First-principles data

We ran Stillinger-Weber (force field) on ordered HgS0.75Te0.25 in P3m1 and found that its isotropic shear modulus μ (Hill approximation) is 19.12 GPa, its Young's modulus E in the Hill approximation is 51.82 GPa, its stiffness matrix element C11 is 83.46 GPa, its stiffness matrix element C12 is 47.63 GPa, its stiffness matrix element C13 is 45.03 GPa and its stiffness matrix element C33 is 94.16 GPa.